First-principles data

| compound | space group | system | theory | remark | result |
|---|---|---|---|---|---|
| triclinic CuMn2(PO4)2 | P-1, no. 2 | - | r2SCAN+U | - | calculated energy band gap 1.04 eV |
| orthorhombic Sr5Al2As6 | Pbam, no. 55 | - | r2SCAN+rVV10 | - | enthalpy of formation -1.19 eV per atom |
| RuRh4Ga5 | P4/mmm | - | DFT (r2SCAN) | - | number of electrons in occupied 4p states per Ga atom 2.0; occupied Ga 4p band center relative to the Fermi level -4.67 eV |
| Sn2TeSe6 | C2/m | interstitial Sn | hybrid DFT (HSE06) | - | double donor level (2+/+) above Ev 0.57 eV; double donor level (2+/+) below Ec 0.03 eV; donor level (+/0) above Ev 0.59 eV; donor level (+/0) below Ec 0.00 eV |
| orthorhombic Ti2Al | Pnma, no. 62 | - | DFT (r2SCAN) | - | net magnetization 0.00 μB/atom |
| monoclinic KCN5O2 | Cc, no. 9 | - | HSE03 | - | calculated energy band gap 4.05 eV |
| tetragonal La5Zn2Sn | I4/mcm, no. 140 | - | DFT (r2SCAN) | - | orbital-resolved DOS at EF for La 5d (eV⁻¹ per La atom) 0.78; orbital-resolved DOS at EF for La 4f (eV⁻¹ per La atom) 0.097; orbital-resolved DOS at EF for Zn 3d (eV⁻¹ per Zn atom) 0.009; orbital-resolved DOS at EF for Sn 5s (eV⁻¹ per Sn atom) 0.024; orbital-resolved DOS at EF for Sn 5p (eV⁻¹ per Sn atom) 0.41 |
| Zr2Pt2SSe7 | P3m1 | Bi substituting for Se (site 3 of 7), 1 in 21 | DFT-LDA | doubtful: it includes the strain energy of another functional's geometry | energy of substitution 2.36 eV |
| orthorhombic Ba4ZnSi3 | Pmm2, no. 25 | - | DFT (r2SCAN) | - | reflectance at 450 nm 42 %; reflectance at 550 nm 38 %; reflectance at 633 nm 40 %; reflectance at 650 nm 40 % |
| rhombohedral Y2AuZn16 | R3m, no. 160 | - | DFT (r2SCAN) | - | bulk elastic modulus 98 GPa |
| orthorhombic ordered Cs0.75K0.25I | Cmmm, no. 65 | - | r2SCAN+rVV10 | - | CBM effective mass 0.36 m_0 |
| Pd5CuAs | P4/mmm | - | DFT (r2SCAN) | - | enthalpy of formation -0.24 eV per atom |